First-principles data

| crystal | space group | case | functional | remark | result |
|---|---|---|---|---|---|
| CaAu2InGa | P4/nmm | - | DFT-r2SCAN | - | formation energy from the elements -0.54 eV per atom |
| Xe (xenon) | Im-3m | external pressure of 1.5 GPa | r2SCAN+D3(BJ) | - | volume per atom 49.5 Å^3/atom |
| PbB2SiO6 | R-3 | - | DD-r2SCANH | - | computed Eg 7.08 eV |
| LaPS | Pnma | +3% [100] uniaxial strain, lateral dimensions fixed | DFT-PBEsol | - | computed Eg^dir 0.550 eV |
| Mg2Si0.743Sn0.257 | Fm-3m | random solid solution | DFT-r2SCAN | - | mixing energy 12.6 meV per atom; alloy interaction parameter 0.198 eV per shared site; density 2.48 g/cm3; deviation from Vegard's law, (V − V_Vegard)/V_Vegard 0.1 % |
| MnRuSn4 | I422 | - | DFT (LDA) | - | net magnetization 0.47 μ_B/atom |
| CsRbUO4 | I4mm | - | r2SCAN shifted to the HSE06 gap with spin–orbit coupling | - | no(589 nm) 1.90; real part of the refractive index for E ∥ c at 589 nm 1.91 |
| CuZn(SeO3)2 | P2_1/c | - | r2SCAN shifted to the HSE06 gap | - | long-wavelength refractive index 2.02; ε_inf 4.07; refractive index n (λ = 589 nm) 2.07; long-wavelength Δn 0.126; Δn(589 nm) 0.131; Abbe number (νd) 25 |
| Li2NbO3 | C2/m | (010) face, 8.8 Å thick layer | DFT-HSE06 | - | computed Eg^dir 2.723 eV |
| WNi2 | Immm | +2% biaxial strain parallel to (001), zero out-of-plane strain | DFT-r2SCAN | - | softest optical mode frequency at q = 0 (negative if unstable) 126.0 cm⁻¹ |
| NaTlZrBr6 | P-31c | - | r2SCAN+rVV10 | - | nearest-neighbour Zr–Br distance 2.64 Å; nearest-neighbour Na–Br distance 2.91 Å; nearest-neighbour Tl–Br distance 3.25 Å |
| c-elemental silicon | - | F at a substitutional site (FSi) | r2SCAN with HSE06 band edges | - | transition level ε(+/0) measured from the VBM 0.58 eV; transition level ε(+/0) measured down from the CBM 0.56 eV; transition level ε(0/-) measured from the VBM 1.07 eV; transition level ε(0/-) measured down from the CBM 0.07 eV |
| ordered Bi2Te2.5S0.5 | Cm | at 300 kelvin | r2SCAN+rVV10 | - | median mean free path of heat carriers 28 nm; median group velocity of heat-carrying phonons 1.3 km s⁻¹; median lifetime of the phonons responsible for heat conduction 20 ps |
| Pd12CuAl3 | P4/mmm | - | DFT-r2SCAN | - | avg. Bader vol. (Pd) 16.5 Å³; avg. Bader vol. (Cu) 11.3 Å³; avg. Bader vol. (Al) 7.1 Å³ |
| Sr2CoScAsO3 | P4/nmm | - | DFT-r2SCAN | - | shear modulus μ 58 GPa; modulus of elasticity 145 GPa |
| Sc4CoIn3 | P4/mmm | - | DFT-r2SCAN | - | density of electronic states at εF 0.39 per eV per atom |
| Pt5Au | P4/mmm | (001)-plane biaxial strain: -2.4% | DFT-r2SCAN | - | softest optical mode frequency at q = 0 (negative if unstable) 35.02 cm⁻¹ |
| Heusler Fe2TiGe | - | temperature: 300 | r2SCAN+rVV10 | - | lattice thermal conductivity along the most conductive direction at 300 K (BTE, r2SCAN) 46.36 W/(m K); mean κ_lat at 300 K with no phonon–isotope scattering (r2SCAN phonon BTE) 59.41 W/(m K); relative weight of four-phonon processes in the scattering of heat-conducting phonons at 300 K (r2SCAN Boltzmann transport) 8.8 %; phonon mean free path at 50% cumulative lattice thermal conductivity at 300 K (BTE, r2SCAN) 41.2 nm; κL along a at 300 K (BTE, r2SCAN) 46.36 W/(m K); lattice thermal conductivity along the b axis at 300 K (BTE, r2SCAN) 46.36 W/(m K) |
| MgIn2HfO6 | R3 | -4.5% [11-20] uniaxial strain, lateral dimensions fixed | SevenNet-l3i5 (machine-learned potential) | - | softest optical mode frequency at q = 0 (negative if unstable) 121.8 cm⁻¹ |
| SrRh | Pnma | - | DFT-r2SCAN | - | net magnetization 0.00 μ_B/atom |
| Au2BiSb3 | R-3 | - | r2SCAN+rVV10 | - | CIELAB lightness L* 84; CIE a* 1; CIELAB b* (+ yellow, − blue) 0.00; chroma (C*ab) 1 |
| ordered MoZr0.5Ti0.5Si2 | Pm | - | DFT-r2SCAN | - | average DOS within approximately ±0.2 eV of the Fermi level 0.659 states/eV per atom |
| Y6Zn23 | Fm-3m | (100) face, top layer 4 Zn, then Y and, on the other side, top layer 4 Zn, then Y4Zn3 | DFT-r2SCAN | - | γ_avg 1.32 J/m^2; average tensile surface stress (τ11 + τ22)/2 0.3 N/m |
| a-Zr0.43Ta0.34Hf0.23O2.17 | - | - | r2SCAN+rVV10 | a learned potential made the glass | site-averaged Hf Born charge 5.10 e; site-averaged O Born charge -2.53 e; site-averaged Ta Born charge 5.94 e; site-averaged Zr Born charge 5.30 e |
| La2Co2Si | C2/c | - | DFT-r2SCAN | - | elastic stiffness constant C46 7.6 GPa |
| Hf3Al4B2 | R32 | - | optB88-vdW | - | incompressibility 130 GPa |
| Ru2HfSi | P4/mmm | - | DFT-r2SCAN | - | density of states at the Fermi level with spin-orbit coupling 0.07 per eV per atom; cohesive energy per atom with spin-orbit coupling (SOC) 6.50 eV per atom |
| Hg2Zn3SeTe4 | R3m | - | DFT-PBEsol | - | softest optical mode frequency at q = 0 (negative if unstable) 19.16 cm⁻¹ |
| ordered GaTa0.25Nb0.75O4 | C2 | -2.4% strain applied along the [001] axis | DFT-PBEsol | doubtful | hole conductivity effective mass (directional harmonic mean) 1.616 m_e |
| Ti2Te | I4/mmm | - | DFT-r2SCAN | - | average imaginary part of the interband relative permittivity (800–2500 nm) 21 |
| MnZnB | Cmcm | - | DFT-r2SCAN | - | density of electronic states at εF 0.35 per eV per atom |
| HfAu2 | I4/mmm | - | DFT-PBEsol | - | formation energy from the elements -0.63 eV per atom |